VRh4CuGa2 (space group P4/mmm, #123) / r2SCAN / electrons per atom (filled shells, V 3d): 3.7 / band centre from the Fermi level (filled shells, V 3d): -2.84 eV / electrons per atom (filled shells, Rh 4d): 8.4 / band centre from the Fermi level (filled shells, Rh 4d): -3.06 eV / electrons per atom (filled shells, Cu 3d): 9.7 / band centre from the Fermi level (filled shells, Cu 3d): -2.49 eV
Pt6InGe (space group P4/mmm, #123) / r2SCAN / electrons per atom (filled shells, Pt 5d): 9.0 / band centre from the Fermi level (filled shells, Pt 5d): -3.37 eV / electrons per atom (filled shells, In 5s): 1.2 / band centre from the Fermi level (filled shells, In 5s): -6.40 eV / electrons per atom (filled shells, In 5p): 2.0 / band centre from the Fermi level (filled shells, In 5p): -4.90 eV
K2NpGeTe4 (space group P2/m, #10) / r2SCAN+rVV10 / electrons per atom (filled shells, K 3p): 6.0 / band centre from the valence band top (filled shells, K 3p): -13.94 eV / electrons per atom (filled shells, Np 6d): 2.3 / electrons per atom (filled shells, Np 5f): 4.0 / band centre from the valence band top (filled shells, Np 5f): -1.09 eV / electrons per atom (filled shells, Ge 4s): 1.9
RbSrHgBi (space group F-43m) / r2SCAN+rVV10 / electrons per atom (filled shells, Rb 4p): 6.0 / band centre from the valence band top (filled shells, Rb 4p): -11.57 eV / electrons per atom (filled shells, Hg 5d): 10 / band centre from the valence band top (filled shells, Hg 5d): -7.05 eV / electrons per atom (filled shells, Bi 6s): 1.8 / band centre from the valence band top (filled shells, Bi 6s): -9.44 eV
ordered Mg2In2.5Al0.5 (space group P4/m, #83) / r2SCAN / electrons per atom (filled shells, In 5s): 1.4 / band centre from the Fermi level (filled shells, In 5s): -5.21 eV / electrons per atom (filled shells, In 5p): 2.4 / band centre from the Fermi level (filled shells, In 5p): -3.28 eV / electrons per atom (filled shells, Al 3p): 2.7 / band centre from the Fermi level (filled shells, Al 3p): -3.06 eV
Ba2Rh4InSn3 (space group P-4m2, #115) / r2SCAN / electrons per atom (filled shells, In 5p): 2.0 / band centre from the Fermi level (filled shells, In 5p): -3.18 eV / electrons per atom (filled shells, Sn 5s): 1.5 / band centre from the Fermi level (filled shells, Sn 5s): -7.72 eV / electrons per atom (filled shells, Sn 5p): 2.8 / band centre from the Fermi level (filled shells, Sn 5p): -2.91 eV
CaCuAs2 (space group Pnma, #62) / r2SCAN / electrons per atom (filled shells, Cu 3d): 9.7 / band centre from the Fermi level (filled shells, Cu 3d): -3.07 eV / electrons per atom (filled shells, As 4s): 1.8 / band centre from the Fermi level (filled shells, As 4s): -10.73 eV / electrons per atom (filled shells, As 4p): 4.0 / band centre from the Fermi level (filled shells, As 4p): -2.86 eV
Am2Pd2Zn (space group Immm, #71) / r2SCAN / electrons per atom (filled shells, Am 6d): 1.9 / band centre from the Fermi level (filled shells, Am 6d): -2.48 eV / electrons per atom (filled shells, Am 5f): 6.7 / band centre from the Fermi level (filled shells, Am 5f): -0.56 eV / electrons per atom (filled shells, Pd 4d): 9.3 / band centre from the Fermi level (filled shells, Pd 4d): -3.27 eV
Zn(H2PO4)2·2H2O (space group P21/c, #14) / r2SCAN+rVV10 / electrons per atom (filled shells, O 2p): 5.0 / band centre from the valence band top (filled shells, O 2p): -3.29 eV
KInHfTe3 (space group P21/m, #11) / r2SCAN+rVV10 / electrons per atom (filled shells, K 3p): 6.0 / band centre from the valence band top (filled shells, K 3p): -14.95 eV / electrons per atom (filled shells, In 5s): 1.8 / band centre from the valence band top (filled shells, In 5s): -3.66 eV / electrons per atom (filled shells, In 5p): 1.3 / electrons per atom (filled shells, Hf 5d): 2.7
CsFePO4·6H2O (space group P1, #1) / r2SCAN+U / electrons per atom (filled shells, P 3p): 1.1 / band centre from the valence band top (filled shells, P 3p): -6.20 eV / electrons per atom (filled shells, O 2p): 5.1 / band centre from the valence band top (filled shells, O 2p): -5.00 eV
rutile MoO2 / r2SCAN+U / electrons per atom (filled shells, Mo 4d): 3.7 / band centre from the Fermi level (filled shells, Mo 4d): -4.04 eV / electrons per atom (filled shells, O 2p): 4.9 / band centre from the Fermi level (filled shells, O 2p): -4.61 eV
LaNiGe3 (space group I4mm) / r2SCAN / electrons per atom (filled shells, Ge 4s): 1.4 / band centre from the Fermi level (filled shells, Ge 4s): -8.69 eV / electrons per atom (filled shells, Ge 4p): 2.7 / band centre from the Fermi level (filled shells, Ge 4p): -3.58 eV
TiAuIn (space group F-43m) / r2SCAN / electrons per atom (filled shells, In 5p): 2.6 / band centre from the valence band top (filled shells, In 5p): -2.35 eV
Pd5Cu3 (space group Cmmm, #65) / r2SCAN / electrons per atom (filled shells, Pd 4d): 9.4 / band centre from the Fermi level (filled shells, Pd 4d): -2.62 eV / electrons per atom (filled shells, Cu 3d): 9.8 / band centre from the Fermi level (filled shells, Cu 3d): -2.14 eV
MgNi4B4 (space group P42/n, #86) / r2SCAN / electrons per atom (filled shells, Ni 3d): 8.7 / band centre from the Fermi level (filled shells, Ni 3d): -3.09 eV / electrons per atom (filled shells, B 2p): 2.8 / band centre from the Fermi level (filled shells, B 2p): -5.06 eV
KTh2V3O12 (space group C2/c, #15) / r2SCAN / electrons per atom (filled shells, V 3d): 2.9 / band centre from the valence band top (filled shells, V 3d): -3.00 eV / electrons per atom (filled shells, O 2p): 4.7 / band centre from the valence band top (filled shells, O 2p): -1.97 eV
RbMgAlCl6 (space group P-31c) / r2SCAN+rVV10 / electrons per atom (filled shells, Rb 4p): 6.0 / band centre from the valence band top (filled shells, Rb 4p): -8.34 eV / electrons per atom (filled shells, Al 3p): 1.5 / electrons per atom (filled shells, Cl 3p): 5.6 / band centre from the valence band top (filled shells, Cl 3p): -1.32 eV
EuRh3B2 (space group P6/mmm, #191) / r2SCAN / electrons per atom (filled shells, Eu 5d): 1.7 / band centre from the Fermi level (filled shells, Eu 5d): -3.35 eV / electrons per atom (filled shells, Eu 4f): 6.8 / band centre from the Fermi level (filled shells, Eu 4f): -0.44 eV / electrons per atom (filled shells, Rh 4d): 8.2 / band centre from the Fermi level (filled shells, Rh 4d): -3.37 eV
Sc2IrSn (space group P4/mmm, #123) / r2SCAN / electrons per atom (filled shells, Sn 5p): 3.0 / band centre from the Fermi level (filled shells, Sn 5p): -3.16 eV
Ca5Cu2 (space group C2/c, #15) / r2SCAN / electrons per atom (filled shells, Cu 3d): 9.9 / band centre from the Fermi level (filled shells, Cu 3d): -2.96 eV
CoPd2O6 (space group P-31m, #162) / r2SCAN+U+rVV10 / electrons per atom (filled shells, Co 3d): 6.9 / band centre from the valence band top (filled shells, Co 3d): -3.54 eV / electrons per atom (filled shells, Pd 4d): 7.8 / band centre from the valence band top (filled shells, Pd 4d): -3.59 eV / electrons per atom (filled shells, O 2p): 4.7 / band centre from the valence band top (filled shells, O 2p): -3.20 eV
VPd6Te (space group P4/mmm, #123) / r2SCAN / electrons per atom (filled shells, Te 5p): 3.9 / band centre from the Fermi level (filled shells, Te 5p): -5.05 eV
Sr2Rh3ZnSb4 (space group P-4m2, #115) / r2SCAN / electrons per atom (filled shells, Rh 4d): 8.6 / band centre from the Fermi level (filled shells, Rh 4d): -2.40 eV / electrons per atom (filled shells, Zn 3d): 10 / band centre from the Fermi level (filled shells, Zn 3d): -7.84 eV / electrons per atom (filled shells, Sb 5s): 1.6 / band centre from the Fermi level (filled shells, Sb 5s): -9.99 eV